Simulation summary

BaSrSn2Bi (Imm2) by r2SCAN+rVV10 -> unscreened plasma energy of free electrons 2.62 eV, least unscreened plasma energy over polarisations 2.45 eV, lowest plasmon 10.46 eV, sunlight absorbed by an opaque piece 58 %, daylight through a 10 nm film 34 %, width of hyperbolic range 0.00 eV
HfPtGa (P-62c) by r2SCAN -> unscreened plasma energy of free electrons 1.83 eV, least unscreened plasma energy over polarisations 1.05 eV, lowest plasmon 17.39 eV, sunlight absorbed by an opaque piece 47 %, daylight through a 10 nm film 17 %, width of hyperbolic range 0.00 eV
tetragonal CaZr₄Rh₅ (#123) by r2SCAN -> unscreened plasma energy of free electrons 4.61 eV, least unscreened plasma energy over polarisations 4.16 eV, lowest plasmon 11.59 eV, plasmonic quality −ε1/ε2 at 633 nm 0.18, sunlight absorbed by an opaque piece 43 %, daylight through a 10 nm film 41 %
orthorhombic La₂Cu₃ (#64) by r2SCAN -> unscreened plasma energy of free electrons 3.19 eV, least unscreened plasma energy over polarisations 2.79 eV, lowest plasmon 11.04 eV, plasmonic quality −ε1/ε2 at 633 nm 0.65, sunlight absorbed by an opaque piece 35 %, daylight through a 10 nm film 28 %